DFT results

Cd$_2$Zn$_2$S$_3$Se in R3m
functional: DFT-LDA
cell volume (hexagonal axes): 535.1 Å³
number of formula units Z: 3